First-principles data

| Formula | Symmetry | Case | Functional | Remark | Surface energy per unit area [J m-2] |
|---|---|---|---|---|---|
| AgBi5S8 | C2/m, no. 12 | (20-3) facet | r²SCAN | may be polar | 0.4 |
| CeRu2B2 | Fddd, no. 70 | (010) facet, B termination above CeRu2 | r²SCAN | - | 2.1 |
| RuMo2Se4 | P-1, no. 2 | (010) facet | r²SCAN+rVV10 | - | 0.5 |
| Dy3Os4Zn5Al7 | P63/mmc, no. 194 | (21-30) facet | r²SCAN | - | 1.5 |
| ZrAl2 (zirconium dialuminide) | Fd-3m, no. 227 | (211) facet | r²SCAN | - | 1.8 |
| CaNiGe2O6 | C2/c | (22-1) surface | r²SCAN | - | 1.1 |
| HfRh | Pm-3m | (221) surface | r²SCAN | - | 1.8 |
| Mg2Cu2SnGe | P-4m2, no. 115 | (201) facet | r²SCAN+rVV10 | - | 1.2 |